Calculated properties

* CaPb3Ga4O10 in P1, no. 1: GGA-PBEsol average distance from Pb to its 7 nearest neighbors 2.596 angstrom